Computed values

Within r²SCAN+SOC, Al₃P₂Sb [P4̄m2, No. 115] is found to have a cell volume V of 278.7 Å³, a number of atoms in the cell of 12 and a volume per atom of 23.22 Å³.

Within r²SCAN+rVV10, HgNaAs [Fddd, No. 70] is found to have a cell volume V (48 atoms) of 1327 Å³.